DFT results

Mo₁₂CoIr₃ (space group Fm3̄, No. 202) was studied in PBEsol+DMFT, where its maximum PM-phase persistent d-shell moment equals 0.609 Bohr magnetons, its max. instantaneous d moment equals 1.769 Bohr magnetons and its quasiparticle mass enhancement 1/Z equals 1.220.
SnNiSb (space group F4̄3m, No. 216) was studied in PBEsol+DMFT, where its maximum PM-phase persistent d-shell moment equals 0.062 Bohr magnetons, its max. instantaneous d moment equals 0.959 Bohr magnetons and its quasiparticle mass enhancement 1/Z equals 1.138.